First-principles data

Q: What does PBEsol+DMFT give for Cr3Ge (space group Fm-3m) (-0.5% biaxial strain in the (111) plane)?
A: The electronic heat capacity coefficient γ is 15.904 mJ/(mol K²).

Task: estimate the PBEsol+DMFT result for the (010) face of NbPtSi (space group Pnma) (film 3.8 angstroms in thickness).
Answer: electronic heat capacity coefficient γ 5.541 mJ/(mol K²)

Task: estimate the PBEsol+DMFT result for V3RuN (space group Pm-3m).
Answer: electronic heat capacity coefficient γ 12.140 mJ/(mol K²)

Q: What does PBEsol+DMFT give for Fe2CoMn3 (space group P2/m) (-0.5% biaxial strain in the (010) plane)?
A: The electronic heat capacity coefficient γ is 38.802 mJ/(mol K²).

Q: What does PBEsol+DMFT give for ZrTi<sub>2</sub>N<sub>3</sub> (space group I4/mmm) (uniaxially strained by -2.25% along [110], zero transverse strain)?
A: The electronic heat capacity coefficient γ is 6.354 mJ/(mol K²).

Task: estimate the PBEsol+DMFT result for Ni<sub>6</sub>In<sub>2</sub>N (space group Fm-3m).
Answer: electronic heat capacity coefficient γ 13.356 mJ/(mol K²)

Task: estimate the PBEsol+DMFT result for rhombohedral V<sub>2</sub>O<sub>3</sub> (+1.6% uniaxial strain parallel to [0001]).
Answer: electronic heat capacity coefficient γ 74.55 mJ/(mol K²)

Q: What does PBEsol+DMFT give for Ni5Cu2 (space group Immm)?
A: The electronic heat capacity coefficient γ is 111.37 mJ/(mol K²).

Task: estimate the PBEsol+DMFT result for Fe4Al3Ge (space group Im-3m).
Answer: electronic heat capacity coefficient γ 34.120 mJ/(mol K²)

Task: estimate the PBEsol+DMFT result for Mo2GaC MAX phase (space group P63/mmc).
Answer: electronic heat capacity coefficient γ 6.020 mJ/(mol K²)

Task: estimate the PBEsol+DMFT result for HgRu2P (space group Cmcm).
Answer: electronic heat capacity coefficient γ 11.596 mJ/(mol K²)

Task: estimate the PBEsol+DMFT result for Ni3Pt (space group P63/mmc) (on the lattice of Ni3Fe).
Answer: electronic heat capacity coefficient γ 30.988 mJ/(mol K²)

Q: What does PBEsol+DMFT give for W3Ru (space group Immm)?
A: The electronic heat capacity coefficient γ is 9.056 mJ/(mol K²).

Q: What does PBEsol+DMFT give for CaFe2Si2 (space group I4/mmm) (at 2 GPa)?
A: The electronic heat capacity coefficient γ is 42.500 mJ/(mol K²).

Task: estimate the PBEsol+DMFT result for Zr<sub>2</sub>V<sub>2</sub>C<sub>3</sub>N (space group C2/m).
Answer: electronic heat capacity coefficient γ 7.648 mJ/(mol K²)

Q: What does PBEsol+DMFT give for ordered Ta<sub>0.5</sub>Nb<sub>0.5</sub>S<sub>2</sub> (space group R3m) (1/1 SL)?
A: The electronic heat capacity coefficient γ is 4.344 mJ/(mol K²).

Task: estimate the PBEsol+DMFT result for Cu<sub>2</sub>Co<sub>3</sub>In<sub>3</sub> (space group P-62m).
Answer: electronic heat capacity coefficient γ 74.264 mJ/(mol K²)

Q: What does PBEsol+DMFT give for MgHfNbC (space group P2/m)?
A: The electronic heat capacity coefficient γ is 6.940 mJ/(mol K²).

Q: What does PBEsol+DMFT give for La2Co3Ge (space group R-3m)?
A: The electronic heat capacity coefficient γ is 15.000 mJ/(mol K²).

Task: estimate the PBEsol+DMFT result for ZrTi<sub>2</sub>Co<sub>6</sub>Sn<sub>3</sub> (space group Immm).
Answer: electronic heat capacity coefficient γ 81.37 mJ/(mol K²)

Task: estimate the PBEsol+DMFT result for Ba<sub>2</sub>NiAl (space group R3m) (in the unit cell of Ba<sub>2</sub>PtAl).
Answer: electronic heat capacity coefficient γ 12.288 mJ/(mol K²)

Task: estimate the PBEsol+DMFT result for WMoIrPt (space group Pmmm).
Answer: electronic heat capacity coefficient γ 5.944 mJ/(mol K²)

Task: estimate the PBEsol+DMFT result for Co<sub>2</sub>Ag<sub>2</sub>Cu<sub>3</sub> (space group I4mm).
Answer: electronic heat capacity coefficient γ 53.536 mJ/(mol K²)

Q: What does PBEsol+DMFT give for V<sub>2</sub>Ir<sub>3</sub>Zn (space group P4/mmm)?
A: The electronic heat capacity coefficient γ is 16.440 mJ/(mol K²).

Task: estimate the PBEsol+DMFT result for Ti<sub>3</sub>Te (space group Pm-3n).
Answer: electronic heat capacity coefficient γ 18.128 mJ/(mol K²)

Q: What does PBEsol+DMFT give for YCoGeSi (space group Cmcm)?
A: The electronic heat capacity coefficient γ is 4.788 mJ/(mol K²).

Q: What does PBEsol+DMFT give for D022 VAl3 (space group I4/mmm) (+6.75% shear strain between [100] and [001])?
A: The electronic heat capacity coefficient γ is 2.908 mJ/(mol K²).

Task: estimate the PBEsol+DMFT result for NbCo<sub>2</sub>Al<sub>3</sub> (space group P4/mmm).
Answer: electronic heat capacity coefficient γ 10.860 mJ/(mol K²)

Task: estimate the PBEsol+DMFT result for MgV<sub>2</sub>S<sub>4</sub> (space group C2/m).
Answer: electronic heat capacity coefficient γ 25.228 mJ/(mol K²)

Task: estimate the PBEsol+DMFT result for the (111) surface of Ni6In2C (space group Fm-3m) (4.3 Å film).
Answer: electronic heat capacity coefficient γ 13.815 mJ/(mol K²)

Task: estimate the PBEsol+DMFT result for RuCo<sub>2</sub>Ni<sub>2</sub>Al<sub>5</sub> (space group P4mm).
Answer: electronic heat capacity coefficient γ 14.73 mJ/(mol K²)

Q: What does PBEsol+DMFT give for TiW<sub>2</sub>Al<sub>6</sub> (space group C222) (under 6 GPa)?
A: The electronic heat capacity coefficient γ is 19.233 mJ/(mol K²).